At the PBEsol+DMFT level, Sn substituting for Sb in Ni2AuInSb (P3m1) (1 in 6) shows a largest lasting moment of a d shell in the paramagnet of 0.082 μB and a largest instantaneous moment of a d shell of 0.969 μB. At the PBEsol+DMFT level, tetragonal CGe$_2$Mn$_2$Zr$_2$ (I4/mmm) shows a largest lasting moment of a d shell in the paramagnet of 1.081 μB, a largest instantaneous moment of a d shell of 2.159 μB and a mass enhancement of the quasiparticles of 2.440. At the PBEsol+DMFT level, cubic Laves phase Fe$_2$La shows a largest lasting moment of a d shell in the paramagnet of 1.809 μB, a largest instantaneous moment of a d shell of 2.394 μB and a mass enhancement of the quasiparticles of 3.871. At the PBEsol+DMFT level, rhombohedral In$_3$Rh$_4$Sc (R-3m) (+6.75% shear strain between [1-100] and [0001]) shows a largest lasting moment of a d shell in the paramagnet of 0.075 μB, a largest instantaneous moment of a d shell of 1.151 μB and a mass enhancement of the quasiparticles of 1.113.